Calculated properties

DFT (r2SCAN) gives cubic perovskite YAlO3 in Pm-3m a cell volume V (5 atoms) of 49.90 Å³.

CHGNet 0.3.0 (machine-learned potential) predicts that trigonal Nb₂FeCa₃O₉ in P3̄m1 has a volume of the conventional unit cell of 193.4 Å³ and a number of atoms in the cell of 15.

DFT (PBEsol) gives monoclinic Ga₂Mg₅Ca in C2/m a cell volume of 361.7 Å³, a number of formula units Z of 2 and a volume per atom of 22.61 Å³.

DFT (PBEsol) predicts that tetragonal HgTe in P4₂/mnm has a unit cell volume (Z = 4) of 292.8 Å³ and a volume per atom of 36.60 Å³.

PET-OMat-S (machine-learned potential) gives rhombohedral MgGeN₂ in R3̄m a cell volume (hexagonal axes, Z = 3) of 170.4 Å³.

DFT (LDA) gives cubic Hf₃SiO₈ in P4̄3m a cell volume V of 120.8 Å³, a number of formula units Z of 1 and a volume per atom of 10.06 Å³.

r2SCAN+rVV10 predicts that orthorhombic InTlSiF₆ in Cmme has a unit cell volume of 573.8 Å³, a number of atoms in the cell of 36 and a volume per atom of 15.94 Å³.

r2SCAN+D4 predicts that orthorhombic FeGdO₃ in Pnma has a conventional cell volume of 227.8 Å³, a number of formula units Z of 4 and a volume per atom of 11.39 Å³.

r2SCANh predicts that Sr3Bi2Al2O3 in P-62c has a unit cell volume of 497.8 Å³ and a number of atoms in the cell of 20.

DFT (r2SCAN) predicts that CoIrB2 in P-6m2 has a unit-cell volume of 37.20 Å³ and a number of formula units Z of 1.

PET-OMat-S (machine-learned potential) gives trigonal AlCu₉NiCo in P3m1 a unit cell volume of 142.0 Å³, a number of atoms in the cell of 12 and a volume per atom of 11.84 Å³.

DFT (r2SCAN) gives tetragonal Hf₄Se in I4̄2d a unit-cell volume of 423.4 Å³ and a number of formula units Z of 4.

DFT (LDA) predicts that dhcp Cu has a cell volume (4 atoms) of 43.58 Å³.

r2SCAN+rVV10 gives LiGaGe in F-43m a volume of the unit cell (12 atoms) of 208.2 Å³.

hybrid DFT (HSE06) gives tetragonal Ga₂Hg₅Se₈ in I4̄m2 a volume of the conventional unit cell of 834.6 Å³ and a number of formula units Z of 2.

EAM (force field) predicts that monoclinic Ni₈CoFe₃ in P2/m has a unit cell volume of 133.4 Å³ and a number of formula units Z of 1.

DFT (r2SCAN) gives tetragonal Sc₂Sb in P4/nmm a unit-cell volume (Z = 2) of 139.4 Å³.

r2SCAN+rVV10 gives scheelite-type ReRbO₄ a unit-cell volume of 433.2 Å³ and a number of formula units Z of 4.

hybrid DFT (HSE06) gives tetragonal Zr₂N in I4₁/amd a unit-cell volume of 194.5 Å³ and a number of atoms in the cell of 12.

DFT (PBEsol) gives rhombohedral Zr₃NbO₈ in R3̄m a unit-cell volume (hexagonal axes) of 383.2 Å³ and a number of atoms in the cell of 36.

DFT (PBEsol) gives monoclinic La₄C₄SO₃ in Cm a cell volume V (24 atoms) of 442.7 Å³.

DFT (PBE) predicts that trigonal RbCs₂Ge₃I₉ in P3̄m1 has a unit cell volume of 643.4 Å³ and a number of formula units Z of 1.

MACE-MPA-0 (machine-learned potential) predicts that orthorhombic TaRuSn₂O₆ in Pmm2 has a unit cell volume (10 atoms) of 136.0 Å³.

CHGNet 0.3.0 (machine-learned potential) gives tetragonal Au₃TiMg₂ in P4/mmm a cell volume V of 106.9 Å³, a number of atoms in the cell of 6 and a volume per atom of 17.81 Å³.